formula & symmetry & method & result \\
\hline
ZrRhPd2 & P4/mmm & r²SCAN & states at the Fermi level per eV per atom of its element (Zr 4d) 0.35; states at the Fermi level per eV per atom of its element (Rh 4d) 1.09; states at the Fermi level per eV per atom of its element (Pd 4d) 0.51 \\
Ba2LaInS5 & Cmc2_1 & r2SCAN and r2SCAN+rVV10 & largest Pockels coefficient 1.83 pm/V; largest n3r 23.1 pm/V; largest n3r over the permittivity along the field 1.90 pm/V \\
LiAgHfTe3 & P2_1/m & r2SCAN+rVV10 & energy above hull 39 meV/atom; cohesive energy 3.93 eV/atom; density 7.00 g/cm³; formation energy with spin-orbit coupling -0.760 eV/atom \\
SrCaMgZn & P4mm & r²SCAN & mean Bader charge (Sr) 1.18 e; mean Bader charge (Ca) 1.24 e; mean Bader charge (Mg) -0.91 e; mean Bader charge (Zn) -1.51 e \\